formula; symmetry; case; functional; remark; result
amorphous PScO4 on GaN; -; -; r2SCAN with hybrid band edges; a learned potential made the glass; ΔE_v (GaN relative to PScO4) 1.62 eV
trigonal MgScTi; P3m1, #156; same cell size and shape as MgScZr; r²SCAN; -; lowest q = 0 optical phonon frequency ν_opt (minus sign if imaginary) 90.22 cm^-1
triclinic C12H14Cl2N2Pd; P-1, #2; -; r2SCAN+rVV10 shifted to the HSE06 gap; -; "long-wavelength index of refraction 1.82; high-frequency dielectric constant ε_∞ 3.30; real refractive index (589 nm) 1.86; static electronic birefringence 0.232; birefringence at 589 nm 0.253; Abbe number V_d 26"
HgBe3Te4; P-4m2; temperature: 300; Boltzmann equation in PET-MAD, on a structure that the potential relaxed and DFT didn't; -; "fractional contribution of the wave-like channel to κ_ph at room temperature from the BTE using a machine-learning potential (MLP) 1.70 %; relative contribution of four-phonon processes to the scattering of heat-carrying modes at room temperature, from the Boltzmann transport equation with a machine-learned potential 10.5 %; phonon mean-free-path at a normalised accumulated thermal conductivity of 0.5 at room temperature (Peierls–Boltzmann equation, ML interatomic potential) 31.4 nm; κ_lat (a axis, 300 K, MLIP-BTE) 5.97 W/(m K); lattice thermal conductivity along the b axis at room temperature from the Boltzmann transport equation with a machine-learning potential 5.97 W/(m K); κ_ph ∥ c (300 K, BTE, ML potential) 2.08 W/(m K)"
tetragonal Ho2Fe3Si5; P4/mnc, #128; -; r²SCAN; -; V/N 14 Å^3/atom
Mg2NiN2; C2/m; +1.5% biaxial strain in the (001) plane; PET-MAD-S 1.6 (machine-learned potential); without LO-TO splitting; highest-frequency Γ mode without LO–TO splitting 707 cm^-1
cubic Ba4SrSb3O12; Im-3m, #229; -; r²SCAN; -; E_form -2.4 eV per atom
La5Au2Zn; I4/mcm; -; r²SCAN; -; density of states at the Fermi level 0.99 per eV per atom
Cu2ZnGeTe3S; Cm; electrons; r2SCAN+SOC; The undoped crystal's own electrons and holes change the coefficient by 10 μV/K or more up to 10¹⁹ per cm³ at 300 K, up to 10²⁰ at 600 K and up to 10²⁰ at 900 K, and the second set's often at heavier doping and lower temperature too. Those values hang on the overlap, and on giving electrons and holes the same relaxation time. r2SCAN can close a real gap. HSE06 gives these bands a gap of 0.41 eV; "thermoelectric power (TEP) at room temperature with doping of 1e+18 per cubic centimetre -2 μV K⁻¹; thermoelectric power (TEP) at room temperature with doping of 1e+19 per cubic centimetre -33 μV K⁻¹; thermoelectric power (TEP) at room temperature with doping of 1e+20 per cubic centimetre -61 μV K⁻¹; thermoelectric power (TEP) at room temperature with doping of 1e+21 per cubic centimetre -25 μV K⁻¹"
triclinic tungsten nitride trichloride; P-1, #2; -; r2SCAN+rVV10; -; "m_h* (DOS) 3.8 mₑ; N_v at room temperature 1.9e+20 cm⁻³; energy separation between the two highest valence bands 0.11 eV"
La8CoAu2; C2/m; -; r²SCAN; -; "closest La–Au contact distance 3.03 Å; closest La–Co contact distance 3.06 Å"
orthorhombic Bi3As; Pmm2, #25; -; r2SCAN+rVV10; -; "interband ε_2 at 3 eV 12; interband ε_2 at 5 eV 4.0"
rhombohedral Sr2Zr7O16; R-3, #148; La_Sr defect, at the chemical potential limit most favorable to the defect; r2SCAN with HSE06 band edges; -; E_f(q = +1, E_F = E_VBM) -4.53 eV
cubic Sr2OsH6; Fm-3m, #225; -; r2SCAN shifted to the HSE06 gap; -; "E_onset (direct absorption, α = 10/μm) 4.90 eV; coefficient of direct absorption for 589 nm light 0.00 per μm; photovoltaic efficiency limit of a 0.5 μm film from direct optical transitions 0.0 %"
orthorhombic Y4SiGeS2; Cmmm, #65; -; PET-OMat-S (machine-learned potential); -; "arithmetic mean of the Voigt and Reuss shear moduli 43.65 GPa; modulus of elasticity (Hill average) 109.3 GPa; isotropic Poisson ratio (VRH) 0.252; polycrystalline longitudinal elastic wave velocity v_l 5.322 km/s; v_t (polycrystal) 3.063 km/s; Debye temperature from elastic wave velocities 355.0 K"
rhombohedral Na3Tl3CoO8; R-3m, #166; -; r²SCAN; -; "spin splitting between the valence band edges 0.24 eV; energy separation between the spin-up and spin-down conduction band minima 0.73 eV"